DFT results

Task: estimate the r2SCAN+rVV10 result for P6/mmm VB2(10-11) on Fddd RuAl2(001) (remark: this method failed a lab check: work of separation).
Answer: ideal work of separation 3.25 J/m^2

Q: What does r2SCAN+rVV10 give for the Mg2GeO4 (111) [Fd-3m]/TbPO4 (110) [I4_1/amd] interface?
A: The ideal work of separation is 2.35 J/m^2, the minimum atom–atom distance between film and substrate is 1.99 Å and the interface dipole Δ is 1.08 eV.